First-principles data

We ran DFT-r2SCAN on RuSr3O6 (R-3) and found that its net moment is 0.20 μB per atom.
When VS2 (vanadium disulfide) (R-3m) (+0.8% biaxial strain in the (0001) plane) is calculated with r2SCAN+D3(BJ), the net moment is 0.29 μB per atom.
When NiFeCo2Zr2 (C2/m) is calculated with DFT (LDA), the net moment is 0.43 μB per atom.
We ran DFT-r2SCAN on Cd2Li2O3 (C2/m) and found that its net moment is 0.00 μB per atom.